Simulation summary

trigonal Ga7Bi2 (P-31m, No. 162) was studied in DFT (r2SCAN), where its average volume per atom equals 22.0 Å3/atom.

tetragonal Au2HgSiTe4 (I-42m, No. 121) was studied in PET-MAD-S 1.6 (machine-learned potential), where its average volume per atom equals 30.9 Å3/atom.

Within PET-OMat-S (machine-learned potential), orthorhombic Na2MgCl4 (Cmmm, No. 65) is found to have an average volume per atom of 25.1 Å3/atom.

Within DFT (LDA), orthorhombic Ba2SrO3 (Immm, No. 71) (ordered, space group Imm2) is found to have an average volume per atom of 18.9 Å3/atom.

Within r2SCAN+rVV10, rhombohedral RbAsF6 (R-3, No. 148) is found to have an average volume per atom of 14.3 Å3/atom.

Within DFT (r2SCAN), Mo2InGaO8 (Imm2) (at 2.5 GPa) is found to have an average volume per atom of 11.2 Å3/atom.

monoclinic Cu2P7 (C2/m, No. 12) was studied in DFT (r2SCAN), where its average volume per atom equals 17.8 Å3/atom.

Within DFT (r2SCAN), monoclinic Zr4Zn2O (C2/m, No. 12) is found to have an average volume per atom of 17.6 Å3/atom.

hexagonal HfO (P-62m, No. 189) (without spin polarization) was studied in DFT (r2SCAN), where its average volume per atom equals 12.4 Å3/atom.

Within DFT (r2SCAN), monoclinic Mg5CdS6 (C2/m, No. 12) is found to have an average volume per atom of 18.1 Å3/atom.

Hg6TiV2S6 (R-3) was studied in DFT (r2SCAN), where its average volume per atom equals 22.7 Å3/atom.

trigonal KHgRhCl6 (P-31c, No. 163) was studied in r2SCAN+rVV10, where its average volume per atom equals 27.1 Å3/atom.